DFT-r2SCAN predicts that La2Zn3Al6 (P-62m) has an average volume per atom of 20.2 Å^3/atom.
DFT-r2SCAN predicts that ordered W0.75Mo0.25 (Cmmm) has an average volume per atom of 15.8 Å^3/atom.
DFT-r2SCAN predicts that Ni5SiB (P4/mmm) has an average volume per atom of 9.9 Å^3/atom.
DFT-r2SCAN predicts that Co2Ni4B (P4/mbm) has an average volume per atom of 9.9 Å^3/atom.